compound & theory & remark & result \\
\hline
Pb(001) coating on LiCl(001) (rock salt type) & r2SCAN+rVV10 with HSE06 band edges & - & E$_c$ − E$_F$ at the interface 3.57 eV \\
Pm-3m RuAl(110) on P-31m SrSb2O6(10-11) & r2SCAN+rVV10 with HSE06 band edges & this method failed a lab check: a barrier's change between two metals on one substrate & E$_c$ − E$_F$ at the interface 0.43 eV; E$_F$ − E$_v$ at the interface 4.43 eV \\
HfPd$_3$/diamond(100) contact & r2SCAN with HSE06 band edges & this method failed its lab check & E$_c$ − E$_F$ at the interface 4.34 eV; E$_F$ − E$_v$ at the interface 0.96 eV \\
RuAl(110) coating on YAlO$_3$(100) (orthorhombic perovskite type) & r2SCAN+rVV10 with HSE06 band edges & - & E$_c$ − E$_F$ at the interface 3.05 eV \\
C$_{49}$-TiSi$_2$/GaN(10$\bar{1}$0) contact & r2SCAN with HSE06 band edges & this method failed its lab check & E$_c$ − E$_F$ at the interface 0.57 eV; E$_F$ − E$_v$ at the interface 2.58 eV \\
AuIn2 on GaN(0001) & r2SCAN with HSE06 band edges & this method failed its lab check & E$_c$ − E$_F$ at the interface 0.54 eV; E$_F$ − E$_v$ at the interface 2.61 eV \\
cubic Pt(110) contact on rhombohedral AlF$_3$(10$\bar{1}$4), fit 2 & r2SCAN+rVV10 with HSE06 band edges & this method failed a lab check: a barrier's change between two metals on one substrate & E$_c$ − E$_F$ at the interface 4.62 eV; E$_F$ − E$_v$ at the interface 6.13 eV \\
Ag(001) coating on ZnF$_2$(100) (rutile type) & r2SCAN+rVV10 with HSE06 band edges & - & E$_c$ − E$_F$ at the interface 0.80 eV \\
P6/mmm ZrB2(10-11) on Im-3 CoSb3(110) & r2SCAN+rVV10 with HSE06 band edges & this method failed a lab check: a barrier's change between two metals on one substrate & E$_c$ − E$_F$ at the interface 0.54 eV; E$_F$ − E$_v$ at the interface 0.25 eV \\
TaCr$_2$/ZnO(000$\bar{1}$) contact & r2SCAN with HSE06 band edges & this method failed its lab check & E$_c$ − E$_F$ at the interface 0.40 eV; E$_F$ − E$_v$ at the interface 2.10 eV \\
R-3m Sb(0001) on Pbcm TlF(100) & r2SCAN+rVV10 with HSE06 band edges & this method failed a lab check: a barrier's change between two metals on one substrate & E$_c$ − E$_F$ at the interface 1.55 eV; E$_F$ − E$_v$ at the interface 1.94 eV \\
cubic Cs(111) contact on rhombohedral Cr$_2$O$_3$(0001) & r2SCAN+rVV10 with HSE06 band edges & this method failed a lab check: a barrier's change between two metals on one substrate & E$_c$ − E$_F$ at the interface 0.82 eV; E$_F$ − E$_v$ at the interface 3.73 eV \\
ML HfS$_2$ supported on TiS$_2$ & r2SCAN+rVV10 with HSE06 band edges & this method failed a lab check: a barrier's change between two contacts, against spectra & E$_c$ − E$_F$ at the interface 0.935 eV; E$_F$ − E$_v$ at the interface 1.12 eV \\
tetragonal WSi$_2$(101) contact on tetragonal ZnGeP$_2$(110) & r2SCAN+rVV10 with HSE06 band edges & this method failed a lab check: a barrier's change between two metals on one substrate & E$_c$ − E$_F$ at the interface 0.95 eV; E$_F$ − E$_v$ at the interface 0.91 eV \\
ML WSi$_2$N$_4$ supported on Cd(10$\bar{1}$0) & r2SCAN+rVV10 with HSE06 band edges & this method failed a lab check: a barrier's change between two contacts, against spectra & E$_c$ − E$_F$ at the interface 0.958 eV; E$_F$ − E$_v$ at the interface 1.74 eV \\
cubic Ti$_3$InN(111) contact on orthorhombic BiTaO$_4$(010) & r2SCAN+rVV10 with HSE06 band edges & this method failed a lab check: a barrier's change between two metals on one substrate & E$_c$ − E$_F$ at the interface 1.11 eV; E$_F$ − E$_v$ at the interface 3.10 eV \\
Tl on BeTe(110) & r2SCAN with HSE06 band edges & this method failed a lab check: a barrier's change between two contacts on one III–V crystal; this method failed a lab check: a barrier's change between two nitrides or other such compounds on Si or Ge & E$_c$ − E$_F$ at the interface 2.32 eV; E$_F$ − E$_v$ at the interface 0.0926 eV \\
Ta$_3$B$_4$/AlN(10$\bar{1}$0) contact & r2SCAN with HSE06 band edges & this method failed its lab check & E$_c$ − E$_F$ at the interface 2.46 eV; E$_F$ − E$_v$ at the interface 3.14 eV \\
hexagonal Mg(0001) contact on cubic InP(111)A, fit 2 & r2SCAN+rVV10 with HSE06 band edges & this method failed a lab check: a barrier's change between two metals on one substrate & E$_c$ − E$_F$ at the interface 0.297 eV; E$_F$ − E$_v$ at the interface 1.08 eV \\
cubic ZrC(100) contact on cubic CdO(100) & r2SCAN+rVV10 with HSE06 band edges & this method failed a lab check: a barrier's change between two metals on one substrate & E$_c$ − E$_F$ at the interface -0.860 eV; E$_F$ − E$_v$ at the interface 1.74 eV \\
Ti2Pd on β-Ga2O3(100) & r2SCAN with HSE06 band edges & this method failed its lab check & E$_c$ − E$_F$ at the interface 0.00 eV; E$_F$ − E$_v$ at the interface 4.19 eV \\
monolayer ZrS3 on Cu(111) & r2SCAN+rVV10 with HSE06 band edges & the sheet didn't stay whole; this method failed a lab check: a barrier's change between two contacts, against spectra & E$_c$ − E$_F$ at the interface 0.173 eV; E$_F$ − E$_v$ at the interface 1.85 eV \\
ML ZrS$_3$ supported on HfN(100) & r2SCAN+rVV10 with HSE06 band edges & the sheet didn't stay whole; this method failed a lab check: a barrier's change between two contacts, against spectra & E$_c$ − E$_F$ at the interface 0.074 eV; E$_F$ − E$_v$ at the interface 1.95 eV \\
trigonal Ni$_2$In$_3$(0001) contact on cubic GaP(111)B & r2SCAN+rVV10 with HSE06 band edges & this method failed a lab check: a barrier's change between two metals on one substrate & E$_c$ − E$_F$ at the interface 1.45 eV; E$_F$ − E$_v$ at the interface 0.766 eV \\
LuB$_2$/GaN(0001) contact & r2SCAN with HSE06 band edges & this method failed its lab check & E$_c$ − E$_F$ at the interface 0.19 eV; E$_F$ − E$_v$ at the interface 2.96 eV \\
Ni(001) on PbWO4(001) (scheelite structure) & r2SCAN+rVV10 with HSE06 band edges & - & E$_c$ − E$_F$ at the interface 1.52 eV \\
film of amorphous Tb$_{0.7}$B$_{0.3}$O$_{1.5}$ on GaN & r2SCAN with hybrid band edges & a learned potential made the glass; this method failed a lab check: barrier for electrons; 4f levels left out & conduction band offset ΔE$_c$ (positive if lower in GaN) 1.952 eV \\
hexagonal Hf(10$\bar{1}$0) contact on trigonal La$_2$O$_2$Se(01$\bar{1}$1) & r2SCAN+rVV10 with HSE06 band edges & this method failed a lab check: a barrier's change between two metals on one substrate & E$_c$ − E$_F$ at the interface 0.37 eV; E$_F$ − E$_v$ at the interface 2.89 eV \\
cubic CoSi$_2$(111) contact on tetragonal ZrO$_2$(101) & r2SCAN+rVV10 with HSE06 band edges & this method failed a lab check: a barrier's change between two metals on one substrate & E$_c$ − E$_F$ at the interface 1.40 eV; E$_F$ − E$_v$ at the interface 4.29 eV \\
monoclinic ZrTe$_3$(001) contact on cubic BAs(110) & r2SCAN+rVV10 with HSE06 band edges & this method failed a lab check: a barrier's change between two metals on one substrate & E$_c$ − E$_F$ at the interface 1.46 eV; E$_F$ − E$_v$ at the interface 0.295 eV \\
Pm-3m TmMg(110) on Ia-3 Lu2O3(110) & r2SCAN+rVV10 with HSE06 band edges & this method failed a lab check: a barrier's change between two metals on one substrate; 4f levels left out & E$_c$ − E$_F$ at the interface 0.99 eV; E$_F$ − E$_v$ at the interface 4.73 eV \\
W(110) (Im$\bar{3}$m) contact on cubic Gd$_2$O$_3$(110) & r2SCAN+rVV10 with HSE06 band edges & this method failed a lab check: a barrier's change between two metals on one substrate; 4f levels left out & E$_c$ − E$_F$ at the interface 1.65 eV; E$_F$ − E$_v$ at the interface 3.74 eV \\